crystal, symmetry, theory, unit-cell volume (56 atoms) [Å³]
Al4CuCdO8, No. 216, MACE-MPA-0 (machine-learned potential), 578.6